First-principles data

crystal & symmetry & system & method & remark & result & experiment \\
\hline
Ba$_{2}$Si$_{5}$N$_{8}$ & #31 & Ni$_{\mathrm{Si}}$ defect, site 4b at 0.25 0.66 0.19 & r2SCAN with HSE06 band edges & further charges may be stable & (0/−) defect level above the top of the valence band 0.97 eV; (0/−) defect level below the bottom of the conduction band 3.16 eV; (−/2−) defect level above the top of the valence band 2.39 eV; (−/2−) defect level below the bottom of the conduction band 1.74 eV; (2−/3−) defect level above the top of the valence band 4.01 eV; (2−/3−) defect level below the bottom of the conduction band 0.12 eV & - \\
Y$_{4}$SnCSb & #63 & - & r2SCAN & - & spectral reflectance R(λ) at 450 nm 38 %; spectral reflectance R(λ) at 550 nm 41 %; spectral reflectance R(λ) at 633 nm 39 %; spectral reflectance R(λ) at 650 nm 38 % & - \\
HfTiSi$_{2}$ & #31 & - & r2SCAN & - & single-crystal elastic constant C44 103 GPa; single-crystal elastic constant C55 94.9 GPa; single-crystal elastic constant C66 153 GPa & - \\
V$_{6}$WCr$_{2}$ & #2 & - & r2SCAN & - & resistivity × MFP, worst axis 12.4 ×10⁻¹⁶ Ω m² & - \\
FePtAl$_{2}$ & #123 & - & r2SCAN & - & single-crystal elastic constant C11 282 GPa; single-crystal elastic constant C12 98.9 GPa; single-crystal elastic constant C13 142 GPa; single-crystal elastic constant C33 230 GPa; single-crystal elastic constant C44 98.0 GPa; single-crystal elastic constant C66 82.8 GPa & - \\
Cu2HgSiTe3Se & Cm & electrons & r2SCAN+SOC & The undoped crystal's own electrons and holes change the coefficient by 10 μV/K or more up to 10¹⁸ per cm³ at 300 K, up to 10¹⁹ at 600 K and up to 10¹⁹ at 900 K, and the second set's often at heavier doping and lower temperature too. Those values hang on the gap, and on giving electrons and holes the same relaxation time. r2SCAN usually makes a gap too narrow. HSE06 gives these bands a gap of 0.59 eV & (PF/τ)_max (300 K) 2.8 ×10¹⁰ W/(m K² s); (PF/τ)_max (600 K) 11 ×10¹⁰ W/(m K² s); (PF/τ)_max (900 K) 22 ×10¹⁰ W/(m K² s) & - \\
MnFe$_{2}$ & #141 & - & r2SCAN & - & plasma frequency ω$_{p}$ 2.43 eV; Fermi-surface rms average of v$_{F}$ 2.82 ×10⁵ m/s; ρλ 31.3 ×10⁻¹⁶ Ω m²; smallest principal plasma frequency 1.49 eV; plasma frequency along the direction where it is highest 2.78 eV; resistivity × MFP along the best axis 24.0 ×10⁻¹⁶ Ω m² & - \\
PtTe & #194 & - & r2SCAN & - & bulk modulus B 129 GPa & - \\
InAlPAs & #25 & -0.75% uniaxial strain along [001] & rMS-RPBEl & - & energy difference ΔE with respect to the unstrained lattice 0.437 meV/atom; uniaxial tensile stress (negative in compression) -0.535 GPa & - \\
LiSrPO$_{4}$ & #169 & - & r2SCAN & - & effective mass of electrons 0.56 m0 & - \\
SrCu$_{2}$(BO$_{3}$)$_{2}$ & #121 & - & r2SCAN & - & shear elastic modulus 31.6 GPa; Young's modulus of elasticity 83.7 GPa; ν 0.32; volumetric mass density 4.08 g/cm³; hydrostatic bulk modulus 60.9 GPa; universal anisotropic index 11 & density 4.1 g/cm³ (tetragonal) \\
rutile GeO$_{2}$ & #136 & H$_{\mathrm{i}}$–Sb$_{\mathrm{Ge}}$ center & PBE0 & - & association energy (Sb$_{\mathrm{Ge}}$ (q = +1) + H$_{\mathrm{i}}$ (q = +1) -> (Sb$_{\mathrm{Ge}}$–H$_{\mathrm{i}}$) (q = +2), energy released on pairing) -0.51 eV & - \\
Sb$_{2}$SeO$_{6}$ & #68 & - & PBEsol & - & 50th-percentile optical transition energy 5.497 eV & - \\
BaAgGa & #198 & - & r2SCAN & - & formation enthalpy -0.39 eV/atom & - \\
chalcopyrite MgGeAs$_{2}$ & - & - & r2SCAN0 & - & theoretical E$_{g}$^dir 2.528 eV & - \\
CsAlThS$_{4}$ & #11 & - & r2SCAN+rVV10 & - & shortest Al–S bond length 2.21 Å; shortest Th–S bond length 2.79 Å; shortest Cs–S bond length 3.40 Å & - \\